DFT results

* Al₂AuBaMg (Imm2): DFT (r2SCAN) quadrupole coupling size (Mg) 0.773 MHz, highest NQR line (Mg) 0.206 MHz